* Ni₂Al₃ (I4/mmm, No. 139): OFR2 unit cell volume (Z = 2) 123.9 Å³
* W₃NbRh₂ (Fmm2, No. 42): r²SCAN unit cell volume 384.2 Å³, number of atoms in the cell 24, volume per atom 16.01 Å³
* LuLi₂Ag₃ (P3̄m1, No. 164): HSE cell volume V 113.7 Å³, number of atoms in the cell 6
* HfZrTi2O8 (P2/m): GGA-PBE cell volume V 122.8 Å³, number of atoms in the cell 12, volume per atom 10.24 Å³
* Eu₃Dy₂Si₃ (Fmm2, No. 42): r²SCAN cell volume V (Z = 8) 1677 Å³
* Mg₂Sc₂Te₅ (P1̄, No. 2): r²SCAN cell volume 520.9 Å³, number of atoms in the cell 18
* Sb₂O₂Se (I4/mmm, No. 139): r²SCAN cell volume V 168.6 Å³, number of formula units Z 2, volume per atom 16.86 Å³
* CaMgTl₂ (Fm3̄m, No. 225): r²SCAN volume of the conventional unit cell (16 atoms) 415.2 Å³
* Hf2TaWSi2 (P-4m2): HSE cell volume (Z = 1) 103.4 Å³
* Ag₂₄OsP₇Te₃₂ (P1, No. 1): r2SCAN+rVV10 unit cell volume (Z = 1) 1850 Å³
* GdRe4Si2 (Pnnm): r²SCAN unit-cell volume (Z = 2) 225.0 Å³
* Ta2Pd4Au3 (C2/m): MACE-MPA-0 (machine-learned potential) unit cell volume (18 atoms) 294.1 Å³